First-principles data

orthorhombic B2 N1 P1 (Imm2) was studied in rVV10, where its conventional cell volume (Z = 8) equals 413.4 Å³.

trigonal S1 Se1 Si1 (P3m1) was studied in DFT (LDA), where its conventional cell volume (3 atoms) equals 57.29 Å³ and its volume per atom equals 19.10 Å³.